DFT results

Calculations on silicon monotelluride (SiTe) in No. 36 with r2SCAN+rVV10 yield a formation enthalpy of -0.02 eV atom⁻¹.
With r2SCAN+rVV10, we obtain for CsP7 in No. 57 (at 300 K) a frequency at 50% cumulative lattice thermal conductivity for 100 nm grains of 114 cm⁻¹ and a frequency at 90% cumulative lattice thermal conductivity for 100 nm grains of 265 cm⁻¹.